Calculated properties

tetragonal GaTaO4 (P-421m)
functional: DFT (PBEsol)
energy relative to the Cmmm order: 7.613 meV/atom